Computed values

compound	space group	system	method	remark	result
Ti3Co	Immm	+4.5% shear strain between [100] and [001]	CHGNet 0.3.0 (machine-learned potential)	-	lowest optical phonon at the zone centre (negative if imaginary) -54.45 cm⁻¹
orthorhombic Ba3GeCl2	No. 71	-	r2SCAN+rVV10	-	colour CIELAB (L*) 56; colour CIELAB (a*) -1; colour CIELAB (b*) -3; colour CIELAB (C*) 3
monoclinic ScOF	P21/c	-	r²SCAN	-	rms displacement at 298 K (F, a) 0.084 Å; rms displacement at 298 K (F, b) 0.103 Å; rms displacement at 298 K (F, c) 0.105 Å
tetragonal RhNi2Ag3	No. 123	-	HSE	doubtful	lowest optical phonon at the zone centre (negative if imaginary) 70.92 cm⁻¹